{"compound": "BaAgScTe3", "space_group": "Cmcm, #63", "method": "HSE06", "computed band gap [eV]": 1.05}
{"compound": "InBr2", "space_group": "Pnna, #52", "method": "HSE06+D3", "computed band gap [eV]": 3.20}
{"compound": "Sr3Cu2Sc2O5S2", "space_group": "I4/mmm", "method": "HSE06", "computed band gap [eV]": 3.10, "measured": "band gap 3.14 eV (undoped)"}
{"compound": "CrNi2Pt3", "space_group": "Cmmm, #65", "method": "r²SCAN", "computed band gap [eV]": 0.00}